First-principles data

BaMnF5 (space group C2/c) by r²SCAN+U → energy above hull 31 meV/atom, density 4.74 g/cm³
Ir3DyB2 (space group P6/mmm), hole carriers by r²SCAN+SOC (remark: The undoped crystal's own electrons and holes change the coefficient by 10 μV/K or more up to 10²¹ per cm³ at 300 K, up to 10²¹ at 600 K and up to 10²¹ at 900 K, and the second set's often at heavier doping and lower temperature too. Those values, of which some even have their sign reversed, hang on the overlap, and on giving electrons and holes the same relaxation time. r2SCAN can close a real gap. In the DFT code and without spin-orbit coupling, HSE06 gives these bands no gap) → Seebeck coefficient at 300 K (doping 1e+18 per cm³) -11 μV/K, Seebeck coefficient at 300 K (doping 1e+19 per cm³) -11 μV/K, Seebeck coefficient at 300 K (doping 1e+20 per cm³) -11 μV/K, Seebeck coefficient at 300 K (doping 1e+21 per cm³) -9 μV/K
Amm2 BaTiO3(100) on Pm-3m Mg3NF3(100) by r²SCAN+rVV10 with HSE06 band edges → valence offset (film less substrate) 0.0344 eV, conduction offset (film less substrate) -1.93 eV
Na3YbCl6 (space group R3) by r²SCAN+rVV10 → volume 25.0 Å³/atom
HfYLa2P4 (space group P2/m) by r2SCAN → colour CIELAB (L*) 67, colour CIELAB (a*) -1, colour CIELAB (b*) -1, colour CIELAB (C*) 2
ordered In0.5Ga0.5Pd (space group Cmcm) by LDA (VWN) → density of states within about 0.2 eV of the Fermi level 0.361 states/eV per atom
cubic GaP(110) covered by cubic Ca3SnO(110) by r²SCAN+rVV10 → work of separation 1.10 J/m², shortest distance across 2.71 Å, interface dipole -2.18 eV
Sr4SbPBr2 (space group I-4m2), at 4 GPa by r2SCAN → lattice constant a 6.215 Å, lattice constant c 12.71 Å, density 4.485 g/cm³, mean distance to the nearest neighbour 3.036 Å, shortest distance from Br to its first shell of neighbours 3.108 Å, longest distance from Br to its first shell of neighbours 3.217 Å
cubic TiPtSn(100)/cubic Si(100) stack, coincidence cell 2 by r²SCAN+rVV10 with HSE06 band edges → valence offset (film less substrate) -0.0980 eV, conduction offset (film less substrate) -0.00803 eV
ordered GaAl0.5In0.5Se3 (space group Cm) by r²SCAN+D3(BJ) → formation energy -0.76 eV/atom
ordered Sr0.25Ba0.75Au (space group P3m1) by PBEsol → elastic constant C33 19.31 GPa, elastic constant C44 4.53 GPa, Poisson's ratio (Hill average) 0.337, longitudinal speed of sound in a polycrystal 2.150 km/s, transverse speed of sound in a polycrystal 1.066 km/s, elastic Debye temperature 105.9 K
ErInO3 (space group P63cm) by AMSET (on r²SCAN's bands) → mobility of electrons in the cell 108.6 cm²/(V s), mobility of holes in the cell 7.4 cm²/(V s)